Computed values

CeNa₃O₆Y₂ [C2/m] | r²SCAN+U | Ce local moment: 0.93 μB
CaF₆W [R-3] | r²SCAN+U | W local moment: 0.96 μB
Ba2CeUO6 [C2/m] | r²SCAN+U | Ce local moment: 0.94 μB | U local moment: -0.91 μB
AlAmO₆Te [P-31c] | r2SCAN | Am local moment: 5.50 μB
IrSi₂Y₆ [P-62m] | r2SCAN | Si local moment: -0.06 μB
Cs₄EuSe₉Sn₃ [R3] | r²SCAN+rVV10 | Eu local moment: 6.79 μB
Rb3K3CoF8 [R-3m] | r²SCAN+U | Co local moment: 2.67 μB
Ce₂Co₁₅Ga₂ [R-3m] | r2SCAN | Ce local moment: -0.84 μB | Ga local moment: -0.04 μB
FeNi₅Pt₂ [Pbam] | r2SCAN | Fe local moment: 3.29 μB | Pt local moment: 0.37 μB
B₂Mn₃Nb [P6/mmm] | r2SCAN | Nb local moment: -0.33 μB | Mn local moment: 1.94 μB | B local moment: -0.13 μB
Mn₂Ni₅Sn [Pbam] | r2SCAN | Mn local moment: 3.65 μB | Sn local moment: -0.05 μB
CaYNi2 [R3m] | r²SCAN+rVV10 | Y local moment: -0.03 μB
NaCoScCl6 [P-31c] | r²SCAN+U | Co local moment: 2.69 μB | Cl local moment: 0.03 μB
UIr2Zn20 [Fd-3m] | r2SCAN | U local moment: 2.34 μB | Ir local moment: -0.04 μB
Fr3MoCl6 [P-31c] | r²SCAN+U+rVV10 | Mo local moment: 2.18 μB
O₅PuSr [C2/c] | r2SCAN | Pu local moment: 0.10 μB
Na₃PuS₆Y₂ [C2/m] | r2SCAN | Pu local moment: 4.72 μB
Li2MnPuSe4 [P2/m] | r2SCAN | Mn local moment: 4.36 μB | Pu local moment: 4.37 μB
LaPuRb₂Te₄ [P2/m] | r²SCAN+rVV10 | Pu local moment: 4.97 μB
CrP3O9 [Cc] | r²SCAN+U | Cr local moment: 2.43 μB
AgF₆Pd [Cc] | r2SCAN | Ag local moment: 0.55 μB | Pd local moment: 0.05 μB
Cr₂SnTe₄ [Fd-3m] | r²SCAN+rVV10 | Cr local moment: 3.39 μB | Te local moment: -0.16 μB
Cu₃O₁₂Rh₄Sr [Im-3] | r²SCAN+U | Cu local moment: 0.65 μB | Rh local moment: 0.50 μB | O local moment: 0.21 μB
EuNi9Si2 [I41/amd] | r2SCAN | Eu local moment: 6.58 μB
F₆FrNp [R-3] | r2SCAN | Np local moment: 1.78 μB
CoO₆RbTe [P312] | r²SCAN+U | Co local moment: 1.61 μB | O local moment: 0.04 μB
TaV2Fe3 [P4/mmm] | r2SCAN | Ta local moment: -0.21 μB | V local moment: -1.27 μB
Al₂Cr₃Mn [P4mm] | r2SCAN | Mn local moment: 3.32 μB
EuPSn [P4/nmm] | r²SCAN+rVV10 | Eu local moment: 6.67 μB | P local moment: -0.09 μB
Cr₃W [P4/mmm] | r2SCAN | W local moment: -0.68 μB
HgO₆PuZn₂ [P1] | r2SCAN | Pu local moment: 1.84 μB
Ni2Rh4Zn [C2/m] | r2SCAN | Ni local moment: 0.87 μB